Simulation summary

HfSnSe2Te2 (P3m1, No. 156)
functional: r²SCAN+rVV10
cell volume V (Z = 1): 173.3 Å³
volume per atom: 28.88 Å³

Cu3MoAsSe3 (I-43m, No. 217)
functional: r2SCAN meta-GGA
cell volume V: 1394 Å³
number of formula units Z: 8

Ba2Cu3AgO4 (C2/m)
functional: PBEsol+D3(BJ)
cell volume V (20 atoms): 320.0 Å³
volume per atom: 16.00 Å³

Ca2CoPt3 intermetallic (C2/m, No. 12)
functional: r2SCAN meta-GGA
cell volume V (Z = 2): 216.1 Å³
volume per atom: 18.00 Å³

Ga5N4As (R3m, No. 160)
functional: GFN1-xTB (tight binding)
cell volume V (hexagonal axes, Z = 3): 450.6 Å³

Tb7FeI12 (terbium iron iodide) (R-3, No. 148)
functional: r²SCAN+rVV10
cell volume V (hexagonal axes, 60 atoms): 2185 Å³

HfBe2 (P6/mmm)
functional: r²SCAN+rVV10
cell volume V: 38.97 Å³
number of atoms in the cell: 3

NbMo3 (P4/mmm)
functional: r2SCAN meta-GGA
cell volume V (Z = 1): 64.56 Å³

CSi5 (P2/m, No. 10)
functional: DFT (PBEsol)
cell volume V (12 atoms): 195.6 Å³

LaYMn2Co2Sb4 (C222, No. 21)
functional: MACE-MPA-0 (machine-learned potential)
remark: doubtful: it relaxed to a cell whose proportions differ from the given one's by over 8%
cell volume V (20 atoms): 420.5 Å³
volume per atom: 21.03 Å³

KTa7Mo2C9 (potassium tantalum molybdenum carbide) (P4/mmm, No. 123)
functional: r2SCAN meta-GGA
cell volume V: 232.6 Å³
number of atoms in the cell: 19

K2C4N4IBr (C2/m, No. 12)
functional: r2SCAN meta-GGA
cell volume V: 583.1 Å³
number of formula units Z: 2
volume per atom: 24.30 Å³

SnGeO4 (I-4m2)
functional: DFT (PBEsol)
cell volume V (12 atoms): 145.8 Å³

BiS2 (bismuth sulfide) (C2/m, No. 12)
functional: HSE06+D3
cell volume V (Z = 4): 330.9 Å³

anti-ReO3 Cu3N
functional: MS2
cell volume V (Z = 1): 53.80 Å³

zinc-blende HgS
functional: r2SCAN meta-GGA
cell volume V: 209.4 Å³
number of formula units Z: 4
volume per atom: 26.18 Å³